formula & space group & functional & conventional cell volume (Z = 4) [Å³] & volume per atom [Å³] \\
\hline
chalcopyrite AgGaSe2 & I-42d & PET-MAD-S 1.6+D3(BJ) (machine-learned potential) & 390.5 & 24.41 \\